Calculated properties

Ni4Cd (space group I4/m) by DFT-r2SCAN => formation energy 0.13 eV per atom
trigonal nickel aluminum silicide Ni₂AlSi₂ (space group P3̄m1) by rMS-RPBEl => formation energy -0.42 eV per atom
Sc6SiAs2Te3 (space group C2/m) by DFT-r2SCAN => formation energy -1.38 eV per atom
Nb3RuIr2 (space group Cmmm) by DFT-r2SCAN => formation energy -0.45 eV per atom
Sr₂LuRuO₆ double perovskite by DFT-r2SCAN => formation energy -2.75 eV per atom
cubic Mg-Zr-Co compound MgZrCo₂ (space group Fm3̄m) by DFT-HSE06 (remark: doubtful: it includes the strain energy of another functional's geometry) => formation energy -0.02 eV per atom
Fr2Rb2Se (space group R-3m) by DFT-PBEsol => formation energy -0.57 eV per atom
rhombohedral zirconium nitride Zr₅N₆ (space group R3̄m) by DFT-r2SCAN => formation energy -1.74 eV per atom
tetragonal Hf-Ti-Cu compound HfTiCu₃ (space group P4mm), superlattice with 1/1 periodicity by SevenNet-0 (machine-learned potential) => formation energy -0.14 eV per atom
RbAcSiTe4 (space group P21/m) by r2SCAN+rVV10 => formation energy -1.09 eV per atom
monoclinic cesium lithium lead bromide Cs₂Li₂PbBr₆ (space group C2/m) by r2SCAN+rVV10 => formation energy -1.62 eV per atom
orthorhombic Co-Mn compound Co₅Mn₃ (space group Pmm2) by DFT-PBEsol => formation energy 0.01 eV per atom